First-principles data

| Formula | Symmetry | Method | Remark | Result |
|---|---|---|---|---|
| triclinic Ag2PdSnF8 (silver palladium tin fluoride) | P-1 | SevenNet-0 (machine-learned potential) | doubtful: it relaxed to a cell whose proportions differ from the given one's by over 8% | conventional cell volume 201.9 Å³; number of formula units Z 1 |
| trigonal PtAg2CuAl4 intermetallic | P3m1 | HSE06 | - | conventional cell volume 127.9 Å³; number of atoms in the cell 8 |
| K2PbIn2O6 | C2/m | r2SCAN | - | conventional cell volume (Z = 2) 353.5 Å³; volume per atom 16.07 Å³ |
| hexagonal dilithium oxide | P63/mmc | r2SCAN | - | conventional cell volume 45.72 Å³; number of atoms in the cell 6; volume per atom 7.620 Å³ |
| tetragonal hafnium titanate | P-4m2 | PBEsol | - | conventional cell volume (6 atoms) 61.75 Å³; volume per atom 10.29 Å³ |
| cubic HfCo2Sn intermetallic | Pm-3m | PBEsol | - | conventional cell volume (Z = 4) 237.7 Å³; volume per atom 14.85 Å³ |
| IrGa2O6 | Pnnm | MACE-MPA-0 (machine-learned potential) | - | conventional cell volume (Z = 2) 201.0 Å³; volume per atom 11.17 Å³ |
| orthorhombic caustic soda | Pbcm | MACE-MPA-0 (machine-learned potential) | - | conventional cell volume 125.3 Å³; number of atoms in the cell 12 |
| orthorhombic Ga2SbAs | Pmn21 | r²SCAN+rVV10 | - | conventional cell volume 202.7 Å³; number of atoms in the cell 8 |
| Li2NbOsS6 | R3 | SevenNet-0 (machine-learned potential) | - | conventional cell volume (hexagonal axes) 545.2 Å³; number of formula units Z 3 |
| CuBeTe2 | P-3m1 | optB86b-vdW | - | conventional cell volume 191.4 Å³; number of formula units Z 2 |
| tetragonal Cu2GaAlTe4 (copper gallium aluminum telluride) | I-4 | r²SCAN+rVV10 | - | conventional cell volume 431.5 Å³; number of atoms in the cell 16 |
| cubic lanthanum titanium trioxide | Pm-3m | PBE | - | conventional cell volume 61.80 Å³; number of atoms in the cell 5 |
| monoclinic Sn6Sb4OTe | Cm | r2SCAN | - | conventional cell volume (24 atoms) 690.2 Å³ |
| Sr2ZrPbO6 | R3 | r2SCAN | doubtful | conventional cell volume (hexagonal axes, Z = 3) 429.7 Å³; volume per atom 14.32 Å³ |
| tetragonal Sr2TiPbO6 (strontium titanium lead oxide) | P4/mmm | revPBE | - | conventional cell volume 143.6 Å³; number of atoms in the cell 10 |